Computed values

crystal & symmetry & theory & result \\
\hline
FeRh$_{3}$Ga$_{2}$ intermetallic & P4/mmm, tetragonal & r2SCAN & nearest neighbours (Rh–Ga) 2.58 Å; nearest neighbours (Fe–Rh) 2.60 Å \\
LaMgPd intermetallic & Pmma, orthorhombic & r2SCAN & nearest neighbours (Mg–Pd) 2.72 Å; nearest neighbours (Pd–Pd) 2.87 Å; nearest neighbours (La–Pd) 2.98 Å \\
rubidium tungsten fluoride (Rb$_{2}$WF$_{8}$) & Imm2, orthorhombic & r2SCAN & nearest neighbours (W–F) 1.90 Å; nearest neighbours (Rb–F) 2.80 Å \\
magnesium protactinium uranium oxide (MgPaUO$_{6}$) & P$\bar{3}$1c, trigonal & r2SCAN & nearest neighbours (Mg–O) 2.11 Å; nearest neighbours (U–O) 2.15 Å; nearest neighbours (Pa–O) 2.20 Å \\
lanthanum ruthenium boride (La$_{2}$Ru$_{5}$B$_{4}$) & Fmmm, orthorhombic & r2SCAN & nearest neighbours (Ru–B) 2.13 Å; nearest neighbours (La–Ru) 3.09 Å \\
Ba$_{4}$PoSe$_{3}$ & Pmmm, orthorhombic & r²SCAN+rVV10 & nearest neighbours (Ba–Se) 3.26 Å; nearest neighbours (Ba–Po) 3.39 Å \\
V$_{3}$RuRh$_{6}$ intermetallic & P2$_{1}$/m, monoclinic & r2SCAN & nearest neighbours (V–Rh) 2.59 Å; nearest neighbours (V–Ru) 2.62 Å; nearest neighbours (Rh–Rh) 2.64 Å \\
indium tin telluride (InSn$_{4}$Te$_{5}$) & R$\bar{3}$m, rhombohedral & r²SCAN+rVV10 & nearest neighbours (Sn–Te) 3.12 Å; nearest neighbours (In–Te) 3.14 Å \\